According to r2SCAN + SOC, AsHgP (space group P3m1, trigonal) (remark: The undoped crystal's own electrons and holes change the coefficient by 10 μV/K or more up to 10¹⁹ per cm³ at 600 K and up to 10¹⁹ at 900 K, and the second set's often at heavier doping and lower temperature too. Those values, of which some even have their sign reversed, hang on the gap, and on giving electrons and holes the same relaxation time. r2SCAN usually makes a gap too narrow. HSE06 gives these bands a gap of 0.61 eV) has a undoped Seebeck coefficient (a, 300 K) of -841 μV/K, a undoped Seebeck coefficient (a, 600 K) of -490 μV/K, a undoped Seebeck coefficient (a, 900 K) of -369 μV/K, a undoped Seebeck coefficient (c, 300 K) of 540 μV/K, a undoped Seebeck coefficient (c, 600 K) of 291 μV/K and a undoped Seebeck coefficient (c, 900 K) of 197 μV/K.
At the r2SCAN + SOC level, CuHg2GaSe4 (space group I-42m) (remark: The undoped crystal's own electrons and holes change the coefficient by 10 μV/K or more up to 10¹⁹ per cm³ at 300 K, up to 10²⁰ at 600 K and up to 10²⁰ at 900 K, and the second set's often at heavier doping and lower temperature too. Those values, of which some even have their sign reversed, hang on the gap, and on giving electrons and holes the same relaxation time. r2SCAN can close a real gap) shows a undoped Seebeck coefficient (a, 300 K) of -76 μV/K, a undoped Seebeck coefficient (a, 600 K) of -69 μV/K, a undoped Seebeck coefficient (a, 900 K) of -66 μV/K, a undoped Seebeck coefficient (c, 300 K) of -65 μV/K, a undoped Seebeck coefficient (c, 600 K) of -53 μV/K and a undoped Seebeck coefficient (c, 900 K) of -49 μV/K.
At the r2SCAN + SOC level, zuktamrurite (FeP2) (remark: The undoped crystal's own electrons and holes change the coefficient by 10 μV/K or more up to 10¹⁹ per cm³ at 600 K and up to 10²⁰ at 900 K, and the second set's often at heavier doping and lower temperature too. Those values, of which some even have their sign reversed, hang on the gap, and on giving electrons and holes the same relaxation time. r2SCAN usually makes a gap too narrow. HSE06 gives these bands a gap of 1.54 eV) shows a undoped Seebeck coefficient (600 K) of -224 μV/K and a undoped Seebeck coefficient (900 K) of -180 μV/K.
According to r2SCAN + SOC, Ge3S14Y6 (space group P3, trigonal) (remark: The undoped crystal's own electrons and holes change the coefficient by 10 μV/K or more up to 10¹⁸ per cm³ at 900 K, and the second set's often at heavier doping and lower temperature too. Those values hang on the gap, and on giving electrons and holes the same relaxation time. r2SCAN usually makes a gap too narrow. HSE06 gives these bands a gap of 1.98 eV; The holes are so heavy that they may hop rather than move in bands, which the calculation assumes) has a undoped Seebeck coefficient (900 K) of -634 μV/K.
According to r2SCAN + SOC, Ga2S2Se (space group Imm2, orthorhombic) (remark: The undoped crystal's own electrons and holes change the coefficient by 10 μV/K or more up to 10¹⁸ per cm³ at 900 K, and the second set's often at heavier doping and lower temperature too. Those values hang on the gap, and on giving electrons and holes the same relaxation time. r2SCAN usually makes a gap too narrow. HSE06 gives these bands a gap of 1.66 eV) has a undoped Seebeck coefficient (600 K) of -487 μV/K and a undoped Seebeck coefficient (900 K) of -317 μV/K.
According to r2SCAN + SOC, chalcopyrite As2GeZn (space group I-42d, tetragonal) (remark: The undoped crystal's own electrons and holes change the coefficient by 10 μV/K or more up to 10¹⁹ per cm³ at 900 K, and the second set's often at heavier doping and lower temperature too. Those values hang on the gap, and on giving electrons and holes the same relaxation time. r2SCAN usually makes a gap too narrow. HSE06 gives these bands a gap of 0.96 eV) has a undoped Seebeck coefficient (a, 300 K) of -691 μV/K, a undoped Seebeck coefficient (a, 600 K) of -338 μV/K, a undoped Seebeck coefficient (a, 900 K) of -234 μV/K, a undoped Seebeck coefficient (c, 300 K) of -636 μV/K, a undoped Seebeck coefficient (c, 600 K) of -333 μV/K and a undoped Seebeck coefficient (c, 900 K) of -227 μV/K.
According to r2SCAN + SOC, STe (space group P1, triclinic) (remark: The undoped crystal's own electrons and holes change the coefficient by 10 μV/K or more up to 10¹⁸ per cm³ at 900 K, and the second set's often at heavier doping and lower temperature too. Those values hang on the gap, and on giving electrons and holes the same relaxation time. r2SCAN usually makes a gap too narrow. HSE06 gives these bands a gap of 1.33 eV) has a undoped Seebeck coefficient (600 K) of 303 μV/K and a undoped Seebeck coefficient (900 K) of 232 μV/K.
At the HSE06 + SOC level, Sn3SeS3 (space group P21/m) shows a undoped Seebeck coefficient (third, 300 K) of -443 μV/K, a undoped Seebeck coefficient (third, 600 K) of -395 μV/K and a undoped Seebeck coefficient (third, 900 K) of -386 μV/K.
At the HSE06 + SOC level, Sb2Se2Te (space group R-3m, rhombohedral) shows a undoped Seebeck coefficient (300 K) of -255 μV/K.
At the HSE06 + SOC level, GaSe2 (space group P1, triclinic) shows a undoped Seebeck coefficient (best conducting, 900 K) of -854 μV/K, a undoped Seebeck coefficient (second, 900 K) of -25 μV/K and a undoped Seebeck coefficient (third, 900 K) of -693 μV/K.
According to r2SCAN + SOC, AlBW MAB phase (remark: The undoped crystal's own electrons and holes change the coefficient by 10 μV/K or more up to 10²¹ per cm³ at 300 K, up to 10²¹ at 600 K and up to 10²¹ at 900 K, and the second set's often at heavier doping and lower temperature too. Those values, of which some even have their sign reversed, hang on the overlap, and on giving electrons and holes the same relaxation time. r2SCAN can close a real gap. HSE06 gives these bands no gap) has a undoped Seebeck coefficient (a, 300 K) of -10 μV/K, a undoped Seebeck coefficient (a, 600 K) of -14 μV/K, a undoped Seebeck coefficient (a, 900 K) of -9 μV/K, a undoped Seebeck coefficient (b, 300 K) of -37 μV/K, a undoped Seebeck coefficient (b, 600 K) of -59 μV/K and a undoped Seebeck coefficient (b, 900 K) of -70 μV/K.
At the r2SCAN + SOC level, AgNbO3 (space group Cmcm, orthorhombic) (remark: The undoped crystal's own electrons and holes change the coefficient by 10 μV/K or more up to 10¹⁸ per cm³ at 900 K, and the second set's often at heavier doping and lower temperature too. Those values hang on the gap, and on giving electrons and holes the same relaxation time. r2SCAN usually makes a gap too narrow. HSE06 gives these bands a gap of 2.36 eV) shows a undoped Seebeck coefficient (a, 900 K) of -800 μV/K, a undoped Seebeck coefficient (b, 900 K) of -794 μV/K and a undoped Seebeck coefficient (c, 900 K) of -719 μV/K.